Simulation summary

Q: What does PBEsol give for Ti3MoN2 (titanium molybdenum nitride) (No. 44)?
A: The unit cell volume is 146.3 Å³, the number of formula units Z is 2 and the volume per atom is 12.19 Å³.

Task: estimate the r²SCAN result for NiGe6 (nickel germanide) (No. 166).
Answer: unit-cell volume (hexagonal axes) 845.9 Å³, number of formula units Z 6 and volume per atom 20.14 Å³

Q: What does MACE-MPA-0 (machine-learned potential) give for In2GaPSb2 (I-4m2)?
A: The conventional cell volume (Z = 2) is 367.5 Å³.

Task: estimate the PET-OMat-S (machine-learned potential) result for Ta3HfTi4Si8 (tantalum hafnium titanium silicide) (No. 25).
Answer: volume of the conventional unit cell 251.9 Å³ and number of formula units Z 1

Task: estimate the r²SCAN result for KZnH3 (potassium zinc hydride) (No. 19).
Answer: unit cell volume (Z = 4) 316.8 Å³

Task: estimate the PBEsol result for Ba2Te2Se3S (No. 42).
Answer: unit cell volume 946.2 Å³ and number of formula units Z 4

Task: estimate the r²SCAN+U+rVV10 result for Rb2LiMoCl6 (rubidium lithium molybdenum chloride) (No. 187).
Answer: cell volume 519.8 Å³ and number of formula units Z 2

Q: What does r²SCAN+rVV10 give for NH4In4Br5 (P-4)?
A: The unit cell volume is 312.3 Å³ and the number of atoms in the cell is 14.

Task: estimate the LDA result for TiGeO4 (No. 186).
Answer: unit cell volume 262.2 Å³ and number of atoms in the cell 12

Task: estimate the r²SCAN result for HfTa2C3 (Immm).
Answer: unit cell volume 138.1 Å³ and number of formula units Z 2

Q: What does PET-OMAD-S (machine-learned potential) give for HfC (P63mc)?
A: The cell volume V is 248.9 Å³ and the number of atoms in the cell is 16.

Q: What does r²SCAN give for MnHf2TaN5 (Cm)?
A: The cell volume V (Z = 2) is 227.0 Å³.